| Compound | Symmetry | System | Functional | Result |
|---|---|---|---|---|
| MgCd3Pb2O8 | R-3m | - | DFT-r2SCAN | min. optical phonon freq. at Γ (imag. as negative) 70.01 cm^-1 |
| GeSn9 | No. 160 | - | DFT-PBEsol | min. optical phonon freq. at Γ (imag. as negative) 25.48 cm^-1 |
| Mo3Si4C7 | R3m | - | SevenNet-0 (machine-learned potential) | min. optical phonon freq. at Γ (imag. as negative) 20.37 cm^-1 |
| In4Al3As2Sb5 | No. 160 | - | MACE-MPA-0 (machine-learned potential) | min. optical phonon freq. at Γ (imag. as negative) 21.89 cm^-1 |
| BaHfP2O8 | P-3m1 | -0.75% biaxial strain in the (0001) plane | DFT-PBEsol | min. optical phonon freq. at Γ (imag. as negative) -81.32 cm^-1; direction-averaged optical dielectric constant 3.082; isotropically averaged refractive index n(λ → ∞) 1.756; birefringence (ne − no) 0.005 |
| In4NSb3 | No. 156 | - | DFT-PBEsol | min. optical phonon freq. at Γ (imag. as negative) 23.11 cm^-1 |
| MoGeO2 | No. 12 | under biaxial strain of -3% in the (010) plane, other dimensions fixed | DFT-PBEsol | min. optical phonon freq. at Γ (imag. as negative) 63.47 cm^-1 |
| CdHf3N4 | No. 221 | - | PET-MAD-S 1.6 (machine-learned potential) | min. optical phonon freq. at Γ (imag. as negative) 112.0 cm^-1 |
| zinc silicon nitride | No. 160 | - | MACE-MPA-0 (machine-learned potential) | min. optical phonon freq. at Γ (imag. as negative) 153.7 cm^-1 |
| KTlS3 | Cmc21 | - | DFT-PBEsol | min. optical phonon freq. at Γ (imag. as negative) 19.23 cm^-1 |
| CaMg2P2 | P-3m1 | -3.6% uniaxial strain along [0001], other dimensions held | PET-OMat-S (machine-learned potential) | min. optical phonon freq. at Γ (imag. as negative) 165.8 cm^-1 |
| ZrS3 | P21/m | -3% uniaxial strain along [010] | rVV10 | min. optical phonon freq. at Γ (imag. as negative) 77.19 cm^-1 |
| CuSnBi | No. 216 | at 4.5 GPa | DFT-r2SCAN | min. optical phonon freq. at Γ (imag. as negative) 91.08 cm^-1 |
| Na2CuAs | No. 63 | uniaxial strain ∥ [001]: -1% | DFT-HSE06 | min. optical phonon freq. at Γ (imag. as negative) 92.41 cm^-1 |
| TlNbO4 | No. 13 | - | DFT-HSE06 | min. optical phonon freq. at Γ (imag. as negative) 84.98 cm^-1 |
| Hg2SeTe | No. 156 | uniaxial strain ∥ [1-100]: +2.25% | Stillinger-Weber (force field) | min. optical phonon freq. at Γ (imag. as negative) 27.68 cm^-1 |